Calculations on the silicon-vacancy pair (Si(Ge)–Va(Ge)) in α-quartz germania with DFT (r2SCAN) (remark: Si_Ge–v_Ge(0) has rearranged away from the named sites; the host may rearrange around Si_Ge–v_Ge(0); the host may rearrange around Si_Ge–v_Ge(-2); Si_Ge–v_Ge can rearrange into a lower defect) yield a trap level E_t − E_v (0/-2) of 2.78 eV.
Calculations on a sulfur interstitial in monoclinic ScBiS3 (P21/m) with r2SCAN+rVV10 with HSE06 band edges (remark: further charges may be stable) yield a trap level E_t − E_v (+2/0) of 0.49 eV, a trap depth E_c − E_t (+2/0) of 1.33 eV, a trap level E_t − E_v (0/-2) of 1.28 eV and a trap depth E_c − E_t (0/-2) of 0.53 eV.
Calculations on a tin-on-hafnium substitution in melt-quenched amorphous Hf–O (33.3 at.% Hf and 66.7 at.% O) (averaged over sites) with hybrid DFT (HSE06) (remark: this method failed its lab check; a learned potential made the glass; the carrier often lies away from the defect) yield a trap level E_t − E_v (+1/0) of 0.87 eV and a donor ionization energy (+1/0) of 4.75 eV.
With hybrid DFT (HSE06), we obtain for a manganese-on-indium substitution in monoclinic ordered In0.25Al0.75N (Cm) a trap level E_t − E_v (+2/+1) of 0.31 eV, a trap depth E_c − E_t (+2/+1) of 3.19 eV, a trap level E_t − E_v (+1/0) of 1.03 eV, a donor ionization energy (+1/0) of 2.47 eV, an acceptor ionization energy (0/-1) of 2.09 eV and a trap depth E_c − E_t (0/-1) of 1.41 eV.
With r2SCAN with HSE06 band edges, we obtain for Al on Ti's site in Pb5ZrTi4O15 (Cmm2) (site 4e at 0 0.1 0.45) a trap level E_t − E_v (+1/0) of 0.13 eV, a donor ionization energy (+1/0) of 3.07 eV, an acceptor ionization energy (0/-1) of 0.19 eV and a trap depth E_c − E_t (0/-1) of 3.01 eV.
Calculations on a chlorine-on-oxygen substitution in tetragonal lithium metaborate with r2SCAN with HSE06 band edges yield a trap level E_t − E_v (+1/-1) of 6.86 eV and a trap depth E_c − E_t (+1/-1) of 2.35 eV.
Calculations on a nitrogen-on-sulfur substitution in orthorhombic silver thiogallate (AgGaS2) (Pna21) (on the 4a site, fractional coordinates 0.06, 0.61, 0.65) with r2SCAN with HSE06 band edges yield an acceptor ionization energy (0/-1) of 0.80 eV and a trap depth E_c − E_t (0/-1) of 1.58 eV.
Calculations on a magnesium-on-yttrium substitution in monoclinic Y4BaSi5O17 (P21/m) (Wyckoff 4f, x = 0.35, y = 0.66, z = 0.02) with r2SCAN with HSE06 band edges yield an acceptor ionization energy (0/-1) of 1.30 eV and a trap depth E_c − E_t (0/-1) of 5.34 eV.